Within r²SCAN, MgVRh₂ in P4/mmm is found to have a (V_xx − V_yy)/V_zz at the Rh site of 0.31.